Task: estimate the r²SCAN result for Zr5CuZn4 in P4/mmm.
Answer: 400–700 nm absorption cross section per volume of a sphere in water in the small-particle limit 14 μm²/μm³ and 700–1350 nm absorption cross section per volume of a sphere in water in the small-particle limit 5.0 μm²/μm³

Task: estimate the r²SCAN result for Ni3Zn2B in C2/m, No. 12.
Answer: 400–700 nm absorption cross section per volume of a sphere in water in the small-particle limit 20 μm²/μm³ and 700–1350 nm absorption cross section per volume of a sphere in water in the small-particle limit 5.9 μm²/μm³

Task: estimate the r²SCAN result for Ag7Zn in Fm-3m, No. 225.
Answer: 400–700 nm absorption cross section per volume of a sphere in water in the small-particle limit 35 μm²/μm³ and 700–1350 nm absorption cross section per volume of a sphere in water in the small-particle limit 0.71 μm²/μm³

Q: What does r²SCAN give for CaPd8Pt4 in I4/mmm, No. 139?
A: The 400–700 nm absorption cross section per volume of a sphere in water in the small-particle limit is 16 μm²/μm³ and the 700–1350 nm absorption cross section per volume of a sphere in water in the small-particle limit is 3.3 μm²/μm³.

Q: What does r²SCAN give for Sr2Ag in I4/mcm, No. 140?
A: The 400–700 nm absorption cross section per volume of a sphere in water in the small-particle limit is 57 μm²/μm³ and the 700–1350 nm absorption cross section per volume of a sphere in water in the small-particle limit is 6.1 μm²/μm³.

Task: estimate the r²SCAN result for TaCu2Au3 in P4/mmm, No. 123.
Answer: 400–700 nm absorption cross section per volume of a sphere in water in the small-particle limit 21 μm²/μm³ and 700–1350 nm absorption cross section per volume of a sphere in water in the small-particle limit 3.1 μm²/μm³

Task: estimate the r²SCAN result for Zr6Sb2N in C2/m.
Answer: 400–700 nm absorption cross section per volume of a sphere in water in the small-particle limit 16 μm²/μm³ and 700–1350 nm absorption cross section per volume of a sphere in water in the small-particle limit 4.8 μm²/μm³

Task: estimate the r²SCAN result for Zr2CoIr3Si4 in P-4m2, No. 115.
Answer: 400–700 nm absorption cross section per volume of a sphere in water in the small-particle limit 14 μm²/μm³ and 700–1350 nm absorption cross section per volume of a sphere in water in the small-particle limit 5.1 μm²/μm³

Q: What does r²SCAN give for Sr2Pd4P3 in I-4m2, No. 119?
A: The 400–700 nm absorption cross section per volume of a sphere in water in the small-particle limit is 21 μm²/μm³ and the 700–1350 nm absorption cross section per volume of a sphere in water in the small-particle limit is 8.1 μm²/μm³.

Task: estimate the r²SCAN result for TiOsSi in Ima2, No. 46.
Answer: 400–700 nm absorption cross section per volume of a sphere in water in the small-particle limit 8.6 μm²/μm³ and 700–1350 nm absorption cross section per volume of a sphere in water in the small-particle limit 3.4 μm²/μm³

Task: estimate the r²SCAN result for Y6P2Se3S in C2/m, No. 12.
Answer: 400–700 nm absorption cross section per volume of a sphere in water in the small-particle limit 24 μm²/μm³ and 700–1350 nm absorption cross section per volume of a sphere in water in the small-particle limit 15 μm²/μm³

Q: What does r²SCAN give for Ta7Ir in Pm-3, No. 200?
A: The 400–700 nm absorption cross section per volume of a sphere in water in the small-particle limit is 11 μm²/μm³ and the 700–1350 nm absorption cross section per volume of a sphere in water in the small-particle limit is 3.9 μm²/μm³.

Task: estimate the r²SCAN result for Ti3RhN in Cmcm, No. 63.
Answer: 400–700 nm absorption cross section per volume of a sphere in water in the small-particle limit 13 μm²/μm³ and 700–1350 nm absorption cross section per volume of a sphere in water in the small-particle limit 4.3 μm²/μm³

Task: estimate the r²SCAN result for LaMgPt in P-62m, No. 189.
Answer: 400–700 nm absorption cross section per volume of a sphere in water in the small-particle limit 25 μm²/μm³ and 700–1350 nm absorption cross section per volume of a sphere in water in the small-particle limit 5.9 μm²/μm³

Task: estimate the r²SCAN result for Pd8InSn2 in C2/m, No. 12.
Answer: 400–700 nm absorption cross section per volume of a sphere in water in the small-particle limit 22 μm²/μm³ and 700–1350 nm absorption cross section per volume of a sphere in water in the small-particle limit 6.0 μm²/μm³

Task: estimate the r²SCAN result for PrAg2Si2 in I4/mmm, No. 139.
Answer: 400–700 nm absorption cross section per volume of a sphere in water in the small-particle limit 16 μm²/μm³ and 700–1350 nm absorption cross section per volume of a sphere in water in the small-particle limit 6.6 μm²/μm³